Q: What does r2SCAN+rVV10 give for CsRbGeTeS2 (C2/m)?
A: The main component V_zz of the EFG tensor at Cs is -6.02 ×10²¹ V/m², the asymmetry parameter of the electric field gradient at Cs is 0.91, the magnitude of the Cs quadrupole coupling constant is 0.500 MHz, the highest Cs NQR frequency is 0.097 MHz, the main component V_zz of the EFG tensor at Rb is -2.74 ×10²¹ V/m² and the asymmetry parameter of the electric field gradient at Rb is 0.95.

Q: What does r²SCAN give for Ca2RhPt2 (Immm)?
A: The main component V_zz of the EFG tensor at Ca is -2.54 ×10²¹ V/m², the asymmetry parameter of the electric field gradient at Ca is 0.23, the magnitude of the Ca quadrupole coupling constant is 2.51 MHz, the highest Ca NQR frequency is 0.534 MHz and the main component V_zz of the EFG tensor at Rh is 3.30 ×10²¹ V/m².